Simulation summary

CaIrSn₃ (P3₁21) | DFT (PBE) | volume of the unit cell 368.0 Å³ | number of formula units Z 3 | volume per atom 24.53 Å³
SrSnZnSb₂ (Cmc2₁) | MACE-MPA-0 (machine-learned potential) | unit cell volume (Z = 4) 598.2 Å³ | volume per atom 29.91 Å³
BaCaAs (I4/mmm) | DFT (PBEsol) | unit cell volume (12 atoms) 373.7 Å³
AgBC₄N₄ (P4̄3m) | DFT (PBEsol) | volume of the unit cell (Z = 1) 183.7 Å³
C₉H₆FeO₈ (P1̄) | r²SCAN+D3(BJ) | cell volume V (Z = 2) 550.0 Å³ | volume per atom 11.46 Å³
Zr₂Pt₂GeC (R3m) | r2SCAN meta-GGA | unit cell volume (hexagonal axes) 326.0 Å³ | number of atoms in the cell 18
TaSTe (P6̄m2) | PBE+D3(BJ) | unit cell volume (6 atoms) 128.7 Å³
Nb₂SeS₃ (P3̄m1) | r²SCAN+D3(BJ) | unit cell volume 240.3 Å³ | number of formula units Z 2
I₄BrF₃ (Imm2) | HSE06+D3(BJ) | cell volume V 483.8 Å³ | number of atoms in the cell 16 | volume per atom 30.24 Å³
GaAlSb₂ (P4̄m2) | DFT (PBEsol) | conventional cell volume 115.8 Å³ | number of formula units Z 1
SmYO₂Br₂ (Imma) | HSE06 hybrid DFT (remark: doubtful: it relaxed to a cell whose proportions differ from the given one's by over 8%) | conventional cell volume (Z = 4) 546.4 Å³
L21 Pd₂TiSn | LAK | unit cell volume 278.6 Å³ | number of formula units Z 4
bcc Na | vdW-DF3-opt1 | unit cell volume (2 atoms) 70.94 Å³
Li6C3Cl2 (Pbca) | HSE06 hybrid DFT | volume of the unit cell (Z = 4) 611.2 Å³
WS₂ (P6₃/mmc) | PET-OMat-S+D3(BJ) (machine-learned potential) | unit-cell volume (Z = 2) 105.8 Å³
wurtzite MgTe (P63mc) | PET-MAD-S 1.6+D3(BJ) (machine-learned potential) | unit cell volume 132.7 Å³ | number of formula units Z 2 | volume per atom 33.17 Å³
Pt₂IrAg (Pmmm) | rev-vdW-DF2 | unit cell volume (4 atoms) 61.86 Å³
ScCu₄Al₈ (I4/mmm) | r2SCAN meta-GGA | unit cell volume 378.8 Å³ | number of atoms in the cell 26 | volume per atom 14.57 Å³
ThOBr₂ (R3m) | vdW-DF-cx | volume of the conventional unit cell (hexagonal axes) 301.2 Å³ | number of atoms in the cell 12
Na9Sm6NbO16 (P2/m) | HSE06 hybrid DFT | unit cell volume (Z = 1) 453.8 Å³ | volume per atom 14.18 Å³
WMoSi (Pmmn) | SCAN | conventional cell volume (6 atoms) 88.20 Å³ | volume per atom 14.70 Å³
Ba2GdNbO6 (I4/m) | revPBE+D3 | volume of the unit cell (Z = 2) 307.0 Å³
CsSrBr₃ (P4/mbm) | HSE06 hybrid DFT | unit cell volume 418.4 Å³ | number of formula units Z 2
MnBr₂ (P3̄m1) | r2SCAN meta-GGA | unit cell volume (3 atoms) 84.15 Å³ | volume per atom 28.05 Å³